Simulation summary

Calculations on Os2Ge3 in Pbcn with r2SCAN meta-GGA yield a DOS effective mass md* of the conduction band of 0.67 m0, an electron effective density of states (Nc) at 300 K of 1.4e+19 cm⁻³, a ΔE to next CB of 0.00 eV, a hole effective mass mh* of 0.50 m0, a density of states effective mass of holes of 0.52 m0 and a VB effective density of states at 300 K of 9.4e+18 cm⁻³. Calculations on tetragonal Cs₃Hg₂Cl₂F₅ in I4/mmm, No. 139 with r2SCAN+rVV10 yield a DOS effective mass md* of the conduction band of 0.48 m0, an electron effective density of states (Nc) at 300 K of 8.4e+18 cm⁻³, a ΔE to next CB of 1.42 eV, a hole effective mass mh* of 2.7 m0, a density of states effective mass of holes of 4.1 m0 and a VB effective density of states at 300 K of 2.1e+20 cm⁻³. With r2SCAN meta-GGA, we obtain for monoclinic FrHgF₄ in C2/c, No. 15 a DOS effective mass md* of the conduction band of 15 m0, an electron effective density of states (Nc) at 300 K of 1.4e+21 cm⁻³, a spacing of the two lowest conduction bands in the spin channel of the CBM of 0.00 eV, a hole effective mass mh* of 5.5 m0, a density of states effective mass of holes of 9.2 m0 and a VB effective density of states at 300 K of 7e+20 cm⁻³. Calculations on C9H13CuN4S4 in P-1 with r2SCAN+rVV10 yield a DOS effective mass md* of the conduction band of 13 m0, an electron effective density of states (Nc) at 300 K of 1.1e+21 cm⁻³, a ΔE to next CB of 0.00 eV, a hole effective mass mh* of 6.4 m0, a density of states effective mass of holes of 5.4 m0 and a VB effective density of states at 300 K of 3.2e+20 cm⁻³. With r2SCAN+U, we obtain for rhombohedral CaVO₂ in R-3m, No. 166 a DOS effective mass md* of the conduction band of 3.2 m0, an electron effective density of states (Nc) at 300 K of 1.4e+20 cm⁻³, a spacing of the two lowest conduction bands in the spin channel of the CBM of 0.07 eV, a hole effective mass mh* of 11 m0, a density of states effective mass of holes of 19 m0 and a VB effective density of states at 300 K of 2e+21 cm⁻³. Calculations on orthorhombic CsLiHgS₂ in Cmme, No. 67 with r2SCAN+rVV10 yield a DOS effective mass md* of the conduction band of 0.54 m0, an electron effective density of states (Nc) at 300 K of 9.9e+18 cm⁻³, a ΔE to next CB of 0.08 eV, a hole effective mass mh* of 1.9 m0, a density of states effective mass of holes of 2.6 m0 and a VB effective density of states at 300 K of 1.1e+20 cm⁻³. Calculations on tetragonal K₂BaRhO₄ in I-4m2, No. 119 with r2SCAN meta-GGA yield a DOS effective mass md* of the conduction band of 6.2 m0, an electron effective density of states (Nc) at 300 K of 3.9e+20 cm⁻³, a spacing of the two lowest conduction bands in the spin channel of the CBM of 0.00 eV, a hole effective mass mh* of 5.0 m0, a density of states effective mass of holes of 4.1 m0 and a VB effective density of states at 300 K of 2.1e+20 cm⁻³. With r2SCAN+rVV10, we obtain for C16H22N2O5 in P1 a DOS effective mass md* of the conduction band of 4.5 m0, an electron effective density of states (Nc) at 300 K of 2.4e+20 cm⁻³, a ΔE to next CB of 0.82 eV, a hole effective mass mh* of 9.5 m0, a density of states effective mass of holes of 7.0 m0 and a VB effective density of states at 300 K of 4.7e+20 cm⁻³.